First-principles data

At the r2SCAN+U level, Ba2Tb2Co4O11 (space group #3) shows a second-order elastic constant C44 of 103 GPa, a second-order elastic constant C55 of 58.7 GPa, a second-order elastic constant C66 of 76.5 GPa, a second-order elastic constant C15 of 0.5 GPa, a second-order elastic constant C25 of -5.5 GPa and a second-order elastic constant C35 of 7.8 GPa.
At the DFT-r2SCAN level, Nd2Co3Al9 (space group #63) shows a second-order elastic constant C44 of 83.1 GPa, a second-order elastic constant C55 of 90.5 GPa and a second-order elastic constant C66 of 71.7 GPa.